{"formula": "Mn3NiPt4", "sg": "Cmmm", "xc": "r2SCAN", "nearest neighbours (Mn–Pt) [Å]": 2.66, "nearest neighbours (Ni–Pt) [Å]": 2.70}
{"formula": "UH8C14O6", "sg": "C2/m, No. 12", "xc": "r²SCAN+rVV10", "nearest neighbours (H–C) [Å]": 1.08, "nearest neighbours (C–O) [Å]": 1.27, "nearest neighbours (C–C) [Å]": 1.38, "nearest neighbours (U–O) [Å]": 1.78}
{"formula": "AgCr3O8", "sg": "C2/m", "xc": "r²SCAN+U", "nearest neighbours (Cr–O) [Å]": 1.60, "nearest neighbours (Ag–O) [Å]": 2.24}
{"formula": "Ni2KS3", "sg": "R-3m, No. 166", "xc": "r2SCAN", "nearest neighbours (Ni–S) [Å]": 2.19, "nearest neighbours (K–S) [Å]": 3.26}
{"formula": "AlWB MAB phase", "xc": "r2SCAN", "nearest neighbours (B–B) [Å]": 1.83, "nearest neighbours (Al–B) [Å]": 2.30, "nearest neighbours (W–B) [Å]": 2.36}
{"formula": "Sn2CuMgLa", "sg": "I-4m2, No. 119", "xc": "r2SCAN", "nearest neighbours (Cu–Sn) [Å]": 2.74, "nearest neighbours (Mg–Sn) [Å]": 2.74, "nearest neighbours (La–Sn) [Å]": 3.48}
{"formula": "AlMgSc6", "sg": "P4/mmm, No. 123", "xc": "r2SCAN", "nearest neighbours (Sc–Al) [Å]": 3.13, "nearest neighbours (Sc–Sc) [Å]": 3.13, "nearest neighbours (Sc–Mg) [Å]": 3.18}
{"formula": "Mo4ZrSc", "sg": "F-43m, No. 216", "xc": "r2SCAN", "nearest neighbours (Mo–Mo) [Å]": 2.68, "nearest neighbours (Sc–Mo) [Å]": 3.14, "nearest neighbours (Zr–Mo) [Å]": 3.14}